At the r2SCAN level, La2AlO4 (P-1, triclinic) shows a total spin moment of 0.00 μB per formula unit.
According to r2SCAN, BaPdGa6 (P4/mmm) has a net moment of 0.00 μB/formula unit.
According to r2SCAN+rVV10, Hf3Si4Se2 (I4/mmm, tetragonal) has a total magnetic moment of 0.00 μB per formula unit.
At the r2SCAN+U level, K3Ca2NpO6 (C2/m, monoclinic) shows a net magnetic moment of 2.00 μB/formula unit.
At the r2SCAN level, NiRh5S8 (F-43m, cubic) shows a magnetic moment per formula unit of 0.00 μB.
At the PBE level, LaMgPt2Si (P4/nmm, tetragonal) shows a magnetic moment per formula unit of 0.00 μB.
According to r2SCAN+rVV10, Rb2BiSb (P212121) has a net magnetic moment of 0.00 μB/formula unit.
According to OFR2, Co2Pt4AuCu (P4mm, tetragonal) has a magnetic moment of 4.92 μB per formula unit.